First-principles data

MnMgN₂ [No. 122] by r2SCAN → ΔH_f -0.60 eV atom⁻¹
Ca5Al3 [I4/mcm] by r2SCAN → ΔH_f -0.20 eV atom⁻¹
HfCaO₃ [No. 148] by r2SCAN → ΔH_f -3.62 eV atom⁻¹; vs measured: HfCaO3 (Pnma): formation enthalpy -433 kcal/mol, or -3.755 eV/atom (298 K)
Sc₂SrO₄ [No. 227] by r2SCAN+D3(BJ) → ΔH_f -3.64 eV atom⁻¹
Ti₂WO₆ [No. 5] by HSE06 (remark: doubtful: it includes the strain energy of another functional's geometry) → ΔH_f -2.52 eV atom⁻¹
ZnHg₄Se₄Te [No. 44] by MACE-MPA-0 (machine-learned potential) → ΔH_f -0.28 eV atom⁻¹
MoPt [Pmma] by HSE06 → ΔH_f -0.35 eV atom⁻¹
Th₃Y [No. 12] by r2SCAN → ΔH_f 0.04 eV atom⁻¹
ScBi3Sb2Se9 [P3m1] by MACE-MPA-0+D3(BJ) (machine-learned potential) → ΔH_f -0.60 eV atom⁻¹
AlLa₁₂Si₅ [No. 71] by r2SCAN → ΔH_f -0.53 eV atom⁻¹
LaAuGa2Al4 [P4/mmm] by r2SCAN → ΔH_f -0.54 eV atom⁻¹
TiCo4Cu [F-43m] by r2SCAN → ΔH_f -0.06 eV atom⁻¹
YbBaB₂O₆ [No. 148] by r2SCAN → ΔH_f -2.78 eV atom⁻¹
Ge2As2Te5 [P-3m1] by r2SCAN (remark: doubtful: it includes the strain energy of another functional's geometry) → ΔH_f 0.01 eV atom⁻¹
AgCu₂Ga [No. 123] by r2SCAN → ΔH_f 0.01 eV atom⁻¹
C₁₇H₁₈O [No. 2] by r2SCAN+rVV10 → ΔH_f -0.10 eV atom⁻¹
Cu6ZnAl [P-6m2] by rMS-RPBEl → ΔH_f -0.15 eV atom⁻¹
MnMoSc₂ [No. 99] by PBEsol → ΔH_f 0.02 eV atom⁻¹
Al₃KGeAs₂ [No. 40] by HSE06 → ΔH_f -0.38 eV atom⁻¹
ZnCdSeTe [No. 160] by PBEsol → ΔH_f -0.43 eV atom⁻¹
millerite (NiS) [No. 160] by LDA → ΔH_f -0.58 eV atom⁻¹; vs measured: formation enthalpy -82 kJ/mol (millerite, 298.15 K)
ReIr3 [P63/mmc] by MACE-MPA-0 (machine-learned potential) → ΔH_f -0.16 eV atom⁻¹
CaFe2O4-type Co₂CaO₄ by r2SCAN → ΔH_f -1.91 eV atom⁻¹
TiInRbF₆ [No. 8] by r2SCAN+U → ΔH_f -3.18 eV atom⁻¹